According to r2SCAN shifted to the HSE06 gap, Y3CuSe6 (space group P21/m) has an energy at which direct absorption first reaches 10 per micrometre of 1.74 eV and a theoretical maximum power conversion efficiency of a 0.5 μm thick solar cell from direct absorption of 29.2 %.